{"formula": "Na7Cu4P4", "sg": "Pm", "xc": "DFT (r2SCAN)", "conventional cell volume [Å³]": 306.4, "number of atoms in the cell": 15}
{"formula": "HfZr5C3O2", "sg": "Cm", "xc": "DFT (r2SCAN)", "volume of the unit cell (Z = 2) [Å³]": 301.0, "volume per atom [Å³]": 13.68}
{"formula": "Ti6Os7Al16", "sg": "Fm-3m", "xc": "DFT (r2SCAN)", "conventional cell volume (Z = 4) [Å³]": 1781, "volume per atom [Å³]": 15.35}
{"formula": "NaLi2AcBi2", "sg": "P-3m1", "xc": "DFT-PBEsol", "cell volume (Z = 1) [Å³]": 159.1}